[r2SCAN] Ca5Si2O12S [Pnma]: mean phonon frequency (Ca) = 221 cm-1, mean phonon frequency (Si) = 587 cm-1, mean phonon frequency (S) = 685 cm-1, mean phonon frequency (O) = 476 cm-1
[r2SCAN] In2Rh4MgY [P4/mmm]: mean phonon frequency (Y) = 173 cm-1, mean phonon frequency (Mg) = 256 cm-1, mean phonon frequency (Rh) = 138 cm-1, mean phonon frequency (In) = 142 cm-1
[r2SCAN+U] Cr3FeMn2O8 [R-3m]: mean phonon frequency (Mn) = 211 cm-1, mean phonon frequency (Fe) = 246 cm-1, mean phonon frequency (Cr) = 314 cm-1, mean phonon frequency (O) = 466 cm-1
[r2SCAN+rVV10] BiSe2 [C2/m]: mean phonon frequency (Bi) = 75 cm-1, mean phonon frequency (Se) = 130 cm-1
[r2SCAN] Pd2Ta [Immm]: mean phonon frequency (Ta) = 120 cm-1, mean phonon frequency (Pd) = 149 cm-1
[r2SCAN+rVV10] W3CrS8 [P-6m2]: mean phonon frequency (Cr) = 268 cm-1, mean phonon frequency (W) = 177 cm-1, mean phonon frequency (S) = 324 cm-1
[r2SCAN+rVV10] HAsTeO5 [P21/c]: mean phonon frequency (H) = 1561 cm-1, mean phonon frequency (As) = 318 cm-1, mean phonon frequency (Te) = 176 cm-1, mean phonon frequency (O) = 445 cm-1
[r2SCAN] SnCdYb [P-62m]: mean phonon frequency = 91 cm-1, Debye temperature of the mean phonon frequency = 174 K, widest phonon gap = 0 cm-1, zero point energy = 16.9 meV/atom, isochoric specific heat at 298 K = 0.182 J/(g K)
[r2SCAN] LiBC [P63/mmc]: mean phonon frequency (Li) = 387 cm-1, mean phonon frequency (B) = 796 cm-1, mean phonon frequency (C) = 727 cm-1
[r2SCAN] Cr5CsSe8 [C2/m]: mean phonon frequency (Cs) = 59 cm-1, mean phonon frequency (Cr) = 215 cm-1, mean phonon frequency (Se) = 151 cm-1
[r2SCAN] Cu2Sr2O5 [Pbam]: mean phonon frequency = 280 cm-1, Debye temperature of the mean phonon frequency = 538 K, widest phonon gap = 0 cm-1, zero point energy = 52.1 meV/atom, isochoric specific heat at 298 K = 0.494 J/(g K)
[r2SCAN] CaScIrO6 [P-31c]: mean phonon frequency = 353 cm-1, Debye temperature of the mean phonon frequency = 676 K, widest phonon gap = 74 cm-1, zero point energy = 65.6 meV/atom, isochoric specific heat at 298 K = 0.462 J/(g K)
[r2SCAN] L12-ordered Au3Cu: mean phonon frequency (Cu) = 106 cm-1, mean phonon frequency (Au) = 92 cm-1
[r2SCAN] BaTiGe2O7 [C2]: mean phonon frequency (Ba) = 122 cm-1, mean phonon frequency (Ti) = 304 cm-1, mean phonon frequency (Ge) = 294 cm-1, mean phonon frequency (O) = 444 cm-1
[r2SCAN] Sc4S3 [Cmmm]: mean phonon frequency (Sc) = 193 cm-1, mean phonon frequency (S) = 292 cm-1
[r2SCAN+rVV10] PbSr4I4 [C2/m]: mean phonon frequency (Sr) = 99 cm-1, mean phonon frequency (Pb) = 76 cm-1, mean phonon frequency (I) = 62 cm-1
[r2SCAN] InCuF5 [C2/c]: mean phonon frequency (Cu) = 216 cm-1, mean phonon frequency (In) = 182 cm-1, mean phonon frequency (F) = 289 cm-1
[r2SCAN+rVV10] MgSrBaP2 [Cmc21]: mean phonon frequency (Ba) = 82 cm-1, mean phonon frequency (Sr) = 121 cm-1, mean phonon frequency (Mg) = 237 cm-1, mean phonon frequency (P) = 218 cm-1
[r2SCAN+rVV10] CdBaS2 [Pnma]: mean phonon frequency (Ba) = 89 cm-1, mean phonon frequency (Cd) = 90 cm-1, mean phonon frequency (S) = 206 cm-1